DFT results

Formula & Space group & Theory & Mass density [g/cm3] & avg. NN distance r$_{NN}$ [Å] & Cell length a [Å] & Cell length b [Å] & Lattice parameter c [Å] & β (conventional cell) [degrees] \\
\hline
Ca$_{2}$Pb$_{2}$IBr$_{7}$ & Cm & r2SCAN+D3(BJ) & 4.621 & 2.944 & 12.89 & 8.673 & 9.946 & 130.3 \\